First-principles data

According to GGA-PBEsol, TaTiZr$_{2}$Si$_{8}$ [P2] has a unit cell volume of 181.4 Å³ and a number of formula units Z of 1.
According to r²SCAN, Mg3Ta2W3Au4 [P4/mmm] has a unit-cell volume (12 atoms) of 206.6 Å³.
According to PET-OMat-S (machine-learned potential), PtNa$_{2}$S$_{2}$ [Cmc2$_{1}$] has a conventional cell volume (Z = 4) of 412.4 Å³.
According to r2SCAN+rVV10, C$_{5}$H$_{7}$N$_{3}$OS [P-1] has a unit cell volume of 325.4 Å³, a number of atoms in the cell of 34 and a volume per atom of 9.570 Å³.
At the r²SCAN level, Al$_{4}$CoFe$_{2}$ [I4/mmm] shows a conventional cell volume (14 atoms) of 187.6 Å³.
According to optB88-vdW, Al$_{3}$BAs$_{4}$ [R3m] has a unit cell volume (hexagonal axes) of 508.8 Å³ and a number of formula units Z of 3.
According to MACE-MPA-0 (machine-learned potential), titanium(IV) oxide-B has a cell volume V of 295.3 Å³ and a number of formula units Z of 8.
According to vdW-DF-cx, Au$_{4}$Rh [Immm] has a unit-cell volume (10 atoms) of 167.2 Å³ and a volume per atom of 16.72 Å³.
According to HSE, CuAgNi$_{4}$ [Amm2] (remark: doubtful) has a unit cell volume of 156.6 Å³ and a number of atoms in the cell of 12.
At the rev-vdW-DF2 level, Sr5CaMg2Ag4 [I4/mmm] shows a unit-cell volume of 746.4 Å³ and a number of atoms in the cell of 24.
According to r2SCAN+rVV10, Sn$_{2}$Zn$_{2}$SbAs$_{3}$ [C2] has a unit cell volume of 422.9 Å³ and a number of atoms in the cell of 16.
According to PET-OMat-S (machine-learned potential), Cr$_{3}$P [I-42m] has a cell volume of 366.6 Å³ and a number of atoms in the cell of 32.